Bi2GeTe4 (R-3m, #166) by rVV10 => unit cell volume (hexagonal axes) 712.6 Å³, number of atoms in the cell 21, volume per atom 33.93 Å³